Compound	Symmetry	Method	Result
Ag₆Zn₃F₁₄	P3	HSE06	magnitude of the largest Ag magnetic moment within atomic spheres 0.22 Bohr magnetons
Rb₃NaTi₂Cl₉	Cm	HSE06	magnitude of the largest Ti magnetic moment within atomic spheres 1.47 Bohr magnetons